Simulation summary

AlLa2Rh2Si (space group P4mm) by TM → volume of the conventional unit cell (Z = 1) 128.9 Å³
O7PbTi2Zr (space group P2_1/m) by MACE-MPA-0 (machine-learned potential) → volume of the conventional unit cell 296.0 Å³, number of atoms in the cell 22
Ni4Mg2In5Sn (space group P-42m) by DFT-LDA → volume of the conventional unit cell 221.7 Å³, number of atoms in the cell 12, volume per atom 18.47 Å³
Ag2CdTe4V (space group I-42m) by N12 → volume of the conventional unit cell 496.8 Å³, number of atoms in the cell 16, volume per atom 31.05 Å³
Sn6GeSi3 (space group R3m) by GFN1-xTB (tight binding) → volume of the conventional unit cell (hexagonal axes) 873.0 Å³, number of formula units Z 3
CoCuTi2 (space group I4/mmm) by r2SCAN+rVV10 → volume of the conventional unit cell 217.5 Å³, number of atoms in the cell 16
Na2MnIrO6 (space group P21/c) by r2SCAN meta-GGA → volume of the conventional unit cell (20 atoms) 203.6 Å³
beta-LiPb (space group Pm-3m) by DFT (PBEsol) → volume of the conventional unit cell (2 atoms) 43.21 Å³, volume per atom 21.60 Å³
BaBi2O3S3 (space group Cm) by DFT-LDA → volume of the conventional unit cell 374.9 Å³, number of formula units Z 2, volume per atom 20.83 Å³
MgMn6Ga3As3 (space group P-6m2) by DFT (PBE) → volume of the conventional unit cell 188.5 Å³, number of formula units Z 1, volume per atom 14.50 Å³
Fe3NiPt (space group P4mm) by MACE-MPA-0 (machine-learned potential) → volume of the conventional unit cell 127.0 Å³, number of formula units Z 2
Hf3ZrO8 (space group P-4m2) by r2SCAN meta-GGA → volume of the conventional unit cell (12 atoms) 132.3 Å³
AgF4Pd (space group I4/mcm) by r2SCAN meta-GGA → volume of the conventional unit cell 322.6 Å³, number of formula units Z 4, volume per atom 13.44 Å³
GaAmTeO6 (space group P-31c) by r2SCAN meta-GGA → volume of the conventional unit cell (18 atoms) 232.9 Å³
BaFeO6SrTa (space group F-43m) by PBE0 (remark: not the ground state) → volume of the conventional unit cell (40 atoms) 516.5 Å³, volume per atom 12.91 Å³
Er2Ru3AuSn2 (space group P-4m2) by DFT (PBEsol) → volume of the conventional unit cell 142.4 Å³, number of atoms in the cell 8, volume per atom 17.79 Å³
wurtzite aluminum antimonide (space group P6_3mc) by r2SCAN+D3(BJ) → volume of the conventional unit cell (Z = 2) 116.1 Å³, volume per atom 29.03 Å³
Cl6CsIn2K (space group R3) by PBEsol+D3 → volume of the conventional unit cell (hexagonal axes) 888.6 Å³, number of formula units Z 3
Hg3Zr (space group Pm-3m) by DFT (PBEsol) → volume of the conventional unit cell (Z = 1) 83.48 Å³
Ta3TiW4 (space group P4/mmm) by DFT (PBEsol) → volume of the conventional unit cell (Z = 1) 130.2 Å³, volume per atom 16.28 Å³
Al4AsP2Sb (space group Pmm2) by DFT (PBEsol) → volume of the conventional unit cell 184.4 Å³, number of formula units Z 1
N4YZr3 (space group Pm-3m) by OFR2 → volume of the conventional unit cell 99.47 Å³, number of formula units Z 1, volume per atom 12.43 Å³
CdI4Mg (space group C2/m) by PET-OMat-S+D3(BJ) (machine-learned potential) → volume of the conventional unit cell 416.4 Å³, number of formula units Z 2
SnTe3Y4 (space group I4/mmm) by r2SCAN+rVV10 → volume of the conventional unit cell 468.2 Å³, number of formula units Z 2